First-principles data

When CaO6RuV (space group P-31c, trigonal) is calculated with hybrid DFT (HSE06), the calculated band gap is 2.42 eV.

We ran r2SCAN+rVV10 on Cd2Rb2SSe2 (space group C2/m, monoclinic) and found that its mean electron mass is 0.25 electron masses.

When Au2Pd9Sn (space group P4/mmm, tetragonal) is calculated with DFT (r2SCAN), the interband ε2 (3 eV) is 10 and the interband ε2 (5 eV) is 5.4.

When electrons in Sr3WO6 (space group C2/m) is calculated with HSE06 with spin–orbit coupling, the highest power factor over relaxation time (300 K) is 14 ×10¹⁰ W/(m K² s), the highest power factor over relaxation time (600 K) is 32 ×10¹⁰ W/(m K² s) and the highest power factor over relaxation time (900 K) is 42 ×10¹⁰ W/(m K² s).